At the HSE06, with the vacuum from r2SCAN+rVV10 level, the (10-10) surface of wurtzite AlAs (P63mc) shows a surface ionization energy I from DFT-HSE06 of 5.73 eV and a surface hybrid-functional (HSE06) electron affinity at the most stable facet of 3.33 eV. Measurements on AlAs (F-43m) find a surface ionisation energy of 6 eV and a surface electron affinity of 3.5 eV (300 K).

According to HSE06, with the vacuum from r2SCAN+rVV10, a (0 1 0) slab of niobium dioxide bromide (Ama2, No. 40) has a surface ionization energy I from DFT-HSE06 of 7.90 eV and a surface hybrid-functional (HSE06) electron affinity at the most stable facet of 5.26 eV.

At the HSE06, with the vacuum from r2SCAN+rVV10 level, the (11-20) surface of TlScSe2 (R-3m) shows a surface ionization energy I from DFT-HSE06 of 4.16 eV and a surface electron affinity χ calculated with HSE06 of 3.26 eV.

At the HSE06, with the vacuum from r2SCAN+rVV10 level, the (001) surface of Nb2MoO6(SeO3)2 (C2) shows a surface ionization energy I from DFT-HSE06 of 9.35 eV and a surface hybrid-functional (HSE06) electron affinity at the most stable facet of 6.02 eV.

According to HSE06, with the vacuum from r2SCAN+rVV10, the (100) surface of NbO(AsO4) (C2) has a surface ionization energy I from DFT-HSE06 of 9.97 eV and a surface hybrid-functional (HSE06) electron affinity at the most stable facet of 5.29 eV.

According to HSE06, with the vacuum from r2SCAN+rVV10, a (0001) slab of gallium(II) sulfide (R$\bar{3}$m, No. 166) has a surface ionization energy I from DFT-HSE06 of 5.92 eV and a surface hybrid-functional (HSE06) electron affinity at the most stable facet of 3.68 eV. When GaS (P63/mmc) is measured, the surface ionisation energy is 6.5 eV.

At the HSE06, with the vacuum from r2SCAN+rVV10 level, the (101) surface of LiBiCr2O8 (C2) shows a surface ionization energy I from DFT-HSE06 of 8.60 eV and a surface hybrid-functional (HSE06) electron affinity at the most stable facet of 5.58 eV.

According to HSE06, with the vacuum from r2SCAN+rVV10, a (0 0 1) slab of TaS$_{2}$Cl$_{2}$ (P$\bar{1}$, No. 2) has a surface ionization energy I from DFT-HSE06 of 5.83 eV and a surface electron affinity χ calculated with HSE06 of 3.43 eV.

At the HSE06, with the vacuum from r2SCAN+rVV10 level, a (0 0 1) slab of Pb$_{3}$Cu$_{2}$Si$_{2}$S$_{8}$ (C2, No. 5) (against: CdTe) shows a surface ionization energy I from DFT-HSE06 of 5.13 eV and a surface electron affinity χ calculated with HSE06 of 3.06 eV.

At the HSE06, with the vacuum from r2SCAN+rVV10 level, a (0001) slab of ilmenite potassium metaantimonate shows a surface ionization energy I from DFT-HSE06 of 4.91 eV and a surface hybrid-functional (HSE06) electron affinity at the most stable facet of 0.00 eV.

At the HSE06, with the vacuum from r2SCAN+rVV10 level, a (0001) slab of Cs$_{2}$Mg(CO$_{3}$)$_{2}$ (R$\bar{3}$m, No. 166) shows a surface ionization energy I from DFT-HSE06 of 3.84 eV and a surface hybrid-functional (HSE06) electron affinity at the most stable facet of -2.17 eV.

At the HSE06, with the vacuum from r2SCAN+rVV10 level, a (0 1 1) slab of K$_{6}$CuBiO$_{2}$ (Cmmm, No. 65) shows a surface ionization energy I from DFT-HSE06 of 2.81 eV and a surface electron affinity χ calculated with HSE06 of 1.57 eV.

According to HSE06, with the vacuum from r2SCAN+rVV10, a (0 0 1) slab of BiWO$_{4}$Cl (P4/nmm, No. 129) has a surface ionization energy I from DFT-HSE06 of 9.22 eV and a surface hybrid-functional (HSE06) electron affinity at the most stable facet of 7.11 eV.

According to HSE06, with the vacuum from r2SCAN+rVV10, a (1 0 1) slab of CuAlTeSe (I2$_{1}$2$_{1}$2$_{1}$, No. 24) has a surface ionization energy I from DFT-HSE06 of 5.70 eV and a surface electron affinity χ calculated with HSE06 of 3.86 eV.

According to HSE06, with the vacuum from r2SCAN+rVV10, a (1 1 2) slab of thallium(III) phosphate (Cmcm, No. 63) has a surface ionization energy I from DFT-HSE06 of 8.73 eV and a surface electron affinity χ calculated with HSE06 of 6.15 eV.

According to HSE06, with the vacuum from r2SCAN+rVV10, the (0001) surface of ThZnAsN (R-3m) has a surface ionization energy I from DFT-HSE06 of 4.56 eV and a surface hybrid-functional (HSE06) electron affinity at the most stable facet of 3.16 eV.

At the HSE06, with the vacuum from r2SCAN+rVV10 level, a (1 0 0) slab of BaCdI$_{4}$ (C2/c, No. 15) shows a surface ionization energy I from DFT-HSE06 of 6.69 eV and a surface hybrid-functional (HSE06) electron affinity at the most stable facet of 2.99 eV.

According to HSE06, with the vacuum from r2SCAN+rVV10, the (010) surface of ZnAl3As3I2 (C2221) has a surface ionization energy I from DFT-HSE06 of 5.68 eV and a surface electron affinity χ calculated with HSE06 of 3.12 eV.

At the HSE06, with the vacuum from r2SCAN+rVV10 level, the (01-12) face of scandium indium fluoride (ScInF6) (#148) (against: GaAs) shows a surface ionization energy I from DFT-HSE06 of 12.31 eV and a surface electron affinity χ calculated with HSE06 of 3.97 eV.

According to HSE06, with the vacuum from r2SCAN, a (0 0 1) slab of BaHfN$_{2}$ (P4/nmm, No. 129) (against: water) has a surface ionization energy I from DFT-HSE06 of 2.41 eV and a surface electron affinity χ calculated with HSE06 of 0.10 eV.

At the HSE06, with the vacuum from r2SCAN+rVV10 level, a (1 0 0) slab of ferroelastic lead phosphate (against: CdTe) shows a surface ionization energy I from DFT-HSE06 of 6.11 eV and a surface electron affinity χ calculated with HSE06 of 1.33 eV.